DFT results

chalcopyrite BeSiAs2 in I-42d | HSE06+D3 | net moment: 0.00 μB/formula unit
CrTi3N4 in R-3m | PBEsol (remark: another spin order may be lower) | net moment: 2.01 μB/formula unit
Ni2Y2I in P6_3/mmc | r2SCAN+rVV10 (remark: the magnetic order is undecided) | net moment: 0.16 μB/formula unit
Ni2CuTe4 in Fd-3m | r2SCAN | net moment: 0.00 μB/formula unit
BiSnGa in I4mm | r2SCAN | net moment: 0.00 μB/formula unit
Mg3MnO4 in Pmmm | TASK | net moment: 0.00 μB/formula unit
Sc6Sn2N in Fm-3m | r2SCAN | net moment: 4.43 μB/formula unit
RuSF in P3m1 | r2SCAN-L (remark: another spin order may be lower) | net moment: 0.74 μB/formula unit